Simulation summary

Compound & Space group & Method & Remark & Result \\
\hline
Ti2Mo3WC3 & P3m1, no. 156 & DFT-LDA & - & unit-cell volume 108.8 Å³; number of atoms in the cell 9 \\
NiPtF2 & R-3m, no. 166 & r2SCAN+U+rVV10 & - & conventional cell volume (hexagonal axes) 171.6 Å³; number of formula units Z 3; volume per atom 14.30 Å³ \\
LiAlV4O8 & I-4, no. 82 & r2SCAN+U & - & volume of the unit cell 283.1 Å³; number of formula units Z 2; volume per atom 10.11 Å³ \\
Nb3Ta2W3 & Immm & GGA-PBEsol & - & unit cell volume (Z = 2) 268.1 Å³ \\
wurtzite CdTe & - & GGA-PBEsol & - & unit-cell volume (Z = 2) 135.5 Å³; volume per atom 33.87 Å³ \\
marcasite-type RuSb2 & Pnnm & vdW-DF2 & - & cell volume (Z = 2) 146.0 Å³ \\
Rb2CrS4 & C2/m, no. 12 & GGA-PBE & - & unit cell volume 881.4 Å³; number of atoms in the cell 28 \\
CdPO2Cl & P21/m, no. 11 & OFR2 & - & volume of the conventional unit cell (10 atoms) 160.9 Å³ \\
InGa2BSb3P & Cm & DFT-LDA & - & cell volume V (Z = 2) 389.7 Å³; volume per atom 24.36 Å³ \\
InH3Br6 & R-3 & r2SCAN+rVV10 & - & cell volume V (hexagonal axes, 60 atoms) 1542 Å³ \\
RuPd3Al4 & Im-3m & r2SCAN meta-GGA & - & unit cell volume 222.2 Å³; number of atoms in the cell 16; volume per atom 13.89 Å³ \\
AlCu & Pmmn, no. 59 & PBE+D3(BJ) & - & unit cell volume 52.33 Å³; number of atoms in the cell 4 \\
CdZn2O3 & Cmc21 & r2SCAN+rVV10 & - & cell volume V 311.8 Å³; number of formula units Z 4 \\
TlNO3 & R3m, no. 160 & GGA-PBEsol & doubtful & cell volume (hexagonal axes, Z = 3) 252.3 Å³ \\
NaCaTiF6 & P-31c, no. 163 & r2SCAN meta-GGA & - & cell volume (Z = 2) 252.0 Å³ \\
HoOs2Sn2 & I4/mmm, no. 139 & MACE-MPA-0 (machine-learned potential) & - & unit-cell volume 216.2 Å³; number of atoms in the cell 10 \\